Compound  Symmetry  System  Functional  Remark  Result
PdCu4Ga  P-3m1, trigonal  -  r²SCAN  -  mean Bader effective charge Q_B of Pd -0.50 e; mean Bader effective charge Q_B of Cu 0.03 e; mean Bader effective charge Q_B of Ga 0.36 e
P4/nmm BaHBr(001) on top of Fm-3m PbSe(100)  -  -  r²SCAN+rVV10 with HSE06 band edges  -  VBO (BaHBr − PbSe) -1.76 eV; CBO (BaHBr − PbSe) 2.01 eV
Ga(NO2)(NO3)4  I-4, tetragonal  (112) surface  r²SCAN+rVV10  perhaps lowered by a distortion  surface energy per unit area 0.18 J/m²
La2AlRhO6  Fm-3m, cubic  -  r²SCAN  -  E_hull 66 meV/atom; cohesive energy (E_coh) 6.33 eV atom⁻¹; density 7.25 g/cc
MnBeZn2O4  I-42m, tetragonal  -2.4% uniaxial strain along [110], other dimensions held  PET-OMat-S (machine-learned potential)  -  energy difference ΔE with respect to the unstrained lattice 4.399 meV/atom; stress along the uniaxial loading direction (positive for tension) -5.396 GPa
La7Bi2Br6  Fm-3m, cubic  -  HSEsol  -  formation energy from the elements -1.47 eV atom⁻¹
orthorhombic scandium molybdate  -  oxygen interstitial (O_{i})  HSE06  -  trap level E_t − E_v (2+/+) 0.69 eV; trap depth E_c − E_t (2+/+) 4.46 eV; trap level E_t − E_v (+/0) 1.32 eV; trap depth E_c − E_t (+/0) 3.83 eV; trap level E_t − E_v (0/2-) 3.45 eV; trap depth E_c − E_t (0/2-) 1.70 eV
Pm-3m TmTl(111) on P21/c Ag2SiS3(10-1)  -  -  r²SCAN+rVV10 with HSE06 band edges  this method failed a lab check: a barrier's change between two metals on one substrate; 4f levels left out  n-SBH 1.04 eV; p-SBH 1.47 eV